## orthorhombic Ga₂Mg₃La [Immm, orthorhombic]
DFT (r2SCAN) results
formation energy: -0.36 eV/atom

## Sm3Co6Sn5 [Immm]
DFT (r2SCAN) results
formation energy: -0.34 eV/atom